First-principles data

When Sc2Mg2Pd3 [R-3m] is calculated with DFT-r2SCAN, the ΔE_f is -0.7 eV/atom. We ran PBEsol+SOC on Li2AcBSe2S2 [Fmm2] (remark: doubtful: it includes the strain energy of another functional's geometry) and found that its ΔE_f is -1.3 eV/atom. When C6H16N4O6 [P21/c] is calculated with r2SCAN+rVV10, the ΔE_f is -0.3 eV/atom. When PrNi5Sn [P63/mmc] is calculated with DFT-r2SCAN, the ΔE_f is -0.3 eV/atom. When Sr3Ag3Ga [C2/m] is calculated with DFT-r2SCAN, the ΔE_f is -0.3 eV/atom. We ran DFT-r2SCAN on KCd2AlTe4 [Pmn21] and found that its ΔE_f is -0.7 eV/atom. When ScNbCN [P-6m2] is calculated with RPA@r2SCAN, the ΔE_f is -1.2 eV/atom. We ran DFT-PBEsol on CaSn2Bi2 [P63/mmc] and found that its ΔE_f is -0.2 eV/atom.